Simulation summary

| Crystal | Symmetry | Theory | Reflectance (450 nm) [%] | Reflectance (550 nm) [%] | Reflectance (633 nm) [%] | Reflectance (650 nm) [%] |
|---|---|---|---|---|---|---|
| CuRhHf$_{2}$ | P4/mmm, tetragonal | r²SCAN | 37 | 50 | 57 | 58 |